Computed values

Cs₂NaTlI₄ [P2/m] by r2SCAN+rVV10 → energy above the convex hull 54 meV atom⁻¹, E_coh 2.75 eV/atom, ρ_calc 4.49 g cm⁻³, spin-orbit-corrected formation energy per atom -1.365 eV/atom
V₂Cr₂C₃ [C2/m], +1% equibiaxial strain in (001) by DFT-r2SCAN → average DOS within approximately ±0.2 eV of the Fermi level 0.656 states/eV per atom, total energy per atom referenced to zero strain 3.011 meV atom⁻¹, average in-plane stress (tensile positive) 4.968 GPa
chalcopyrite CuBSe₂, point defect Se_B, Δμ at the growth limit of lowest defect ΔH_f by r2SCAN with HSE06 band edges → formation energy (charge +2, Fermi level at VBM) 2.64 eV, formation energy (charge +1, Fermi level at VBM) 2.04 eV, formation energy (charge 0, Fermi level at VBM) 2.51 eV, formation energy (charge -1, Fermi level at VBM) 3.61 eV, formation energy (charge -2, Fermi level at VBM) 5.17 eV, formation energy (charge -3, Fermi level at VBM) 7.29 eV
bilayer with MgCl₂ on top of GaSe by r2SCAN+rVV10 with HSE06 band edges (remark: this method failed a lab check: barrier for holes) → valence band lineup (bottom layer measured from the top layer) 2.90 eV
Ba₃Sr₁₃ [Amm2] by DFT-r2SCAN → E_coh 1.83 eV/atom, ρ_calc 2.81 g cm⁻³
LaSc₃Ga₄ [Pmma] by DFT-r2SCAN → La 5d orbital occupancy per atom 2.6, occupied La 5d band center relative to the Fermi level -2.20 eV, La 4f orbital occupancy per atom 0.2, occupied La 4f band center relative to the Fermi level -1.27 eV, Sc 3d orbital occupancy per atom 1.8, occupied Sc 3d band center relative to the Fermi level -1.73 eV
AgAlS2 [P3m1], electrons by HSE06 + SOC → thermopower S with 1e+18 carriers/cm³ at 600 K -621 μV/K, thermopower S with 1e+19 carriers/cm³ at 600 K -426 μV/K, thermopower S with 1e+20 carriers/cm³ at 600 K -242 μV/K, thermopower S with 1e+21 carriers/cm³ at 600 K -84 μV/K
ferroelectric orthorhombic ZrO₂ by DFT-HSE06 → ΔH_f -3.58 eV/atom; vs lab value: ZrO2 (monoclinic, P21/c): formation enthalpy = -1100.6 kJ/mol (298 K)
TaRh₂Zn [I4/mmm] by DFT-r2SCAN → Ta 5d PDOS at E_F (states/eV/Ta atom) 0.43, Rh 4d PDOS at E_F (states/eV/Rh atom) 0.22, Zn 3d PDOS at E_F (states/eV/Zn atom) 0.008
Sr₂AmNbO₆ [P2₁/c] by DFT-r2SCAN → ΔH_f -3.18 eV/atom
FeB₂ [P6/mmm], with the lattice vectors of AlB₂ by DFT-HSE06 → average DOS within approximately ±0.2 eV of the Fermi level 0.195 states/eV per atom, spin polarization ratio near the Fermi energy -55.91 %, maximum local spin moment 3.383 μB
Ca₄AgAs [P2/m] by HSE06+D3(BJ) → wavenumber of the lowest-lying optical phonon at the Brillouin zone centre (negative if imaginary) 41.99 cm⁻¹
SrMgAsF [P4/nmm], light: 450, lifetime: 1, gap: HSE06, bands: semilocal by HSE06, with r2SCAN's spin-orbit correction → theoretical energy gap of the cell's light-absorbing material 2.07 eV
YRh₄B [P6/mmm] by DFT-r2SCAN → g(E_F) 0.84 per eV per atom
Fm-3m NaCl(100) on Pnma LaRhO3(001), fit 3 by r2SCAN+rVV10 with HSE06 band edges → valence band lineup (film measured from the substrate) -2.41 eV, conduction band lineup (film measured from the substrate) 2.13 eV
Ca₆HfO₈ [Fm3̄m], (311) slab by DFT-r2SCAN → surface energy σ 1.45 J/m^2
Rb₃Zn₂NiF₉ [P3̄m1] by DFT-HSE06 → theoretical band gap 6.32 eV
Pd3CuAl4 [P4/mmm] by DFT-r2SCAN → ħω_p 6.94 eV, root mean square (RMS) electron velocity on the Fermi surface 9.97 ×10⁵ m/s, ρ·λ 10.3 ×10⁻¹⁶ Ω m², min. plasma freq. 6.47 eV, maximum plasma energy ħω_p 7.16 eV, ρλ product along the best axis 9.73 ×10⁻¹⁶ Ω m²
NdCrB₄ [Pbam] by DFT-HSE06 (remark: 4f levels left out) → theoretical band gap 0.00 eV
MgLi₂SnS₄ [I4̄2m] by MACE-MPA-0 (machine-learned potential) → V/N 22.5 Å^3/atom
Hf₁₀C₉ [C2/c] by DFT-r2SCAN → Hf 5d orbital occupancy per atom 2.8, C 2p orbital occupancy per atom 3.4, occupied C 2p band center relative to the Fermi level -3.09 eV
Cu3SbSe3 [Pnma], interstitial Se, in the growth that favours it most by r2SCAN with HSE06 band edges → formation energy (charge +2, Fermi level at VBM) 2.63 eV, formation energy (charge +1, Fermi level at VBM) 1.99 eV, formation energy (charge 0, Fermi level at VBM) 1.76 eV, formation energy (charge -1, Fermi level at VBM) 2.92 eV, formation energy (charge -2, Fermi level at VBM) 3.84 eV
Cs₄CdGe₂O₇ [P1̄] by r2SCAN shifted to the HSE06 gap → refractive index (589 nm, 18° from c) 1.70, principal refractive index at 589 nm (13° from a) 1.71, RI at 589 nm (vibration direction 41° from b) 1.75
CaRuPF [P4/nmm] by DFT-r2SCAN → optical dielectric constant (real part, 633 nm) 13, optical dielectric constant (imaginary part, 633 nm) 11
(ScₓLu₁₋ₓ)₂O₃ (x = 0.375) [Ia3̄], substitutionally disordered alloy by DFT-r2SCAN → ΔH_f -3.85 eV/atom
Mg₄Zn₃O₇ [I4/mmm] by OFR2 → effective mass of electrons 0.35 m_0
NdCo₉Si₄ [I4/mcm] by DFT-r2SCAN → shortest Co–Co bond length 2.26 Å, minimum cobalt–silicon bond distance d_min 2.31 Å, minimum neodymium–cobalt bond distance d_min 3.13 Å
Sr11Pb4Ti10O35 [P1] by DFT-r2SCAN → ρ_calc 6.00 g cm⁻³, ΔE vs. competing phases 46 meV atom⁻¹, E_coh 6.06 eV/atom
K₃ScCl₆ [R3̄], +2.4% uniaxial strain parallel to [0001] by DFT-r2SCAN → wavenumber of the lowest-lying optical phonon at the Brillouin zone centre (negative if imaginary) 54.84 cm⁻¹
HfRhGe [Pnma] by r2SCAN+rVV10 → V/N 16.2 Å^3/atom
Sr2Pt2In3 [C2/m] by DFT-r2SCAN → g(E_F) 0.40 per eV per atom
Ni3SiH [P4/mbm] by DFT-r2SCAN → ΔH_f -0.31 eV/atom